First-principles data

ScCu$_3$Al$_2$ (space group #194), (11$\bar{2}$1) surface plane; r2SCAN; surface formation energy: 1.65 J/m²
SrCaSi (space group #62), (0 0 1) surface plane; r2SCAN; surface formation energy: 0.70 J/m²
Ca2Cu2Ga (space group C2/c), (010) surface, 5.6 Å film; HSE06 (remark: doubtful: it includes the strain energy of another functional's geometry); surface formation energy: 0.82 J/m²
PtGeS (space group #29), (1 0 0) surface plane, 5.9 Å thick; PBEsol; surface formation energy: 0.77 J/m²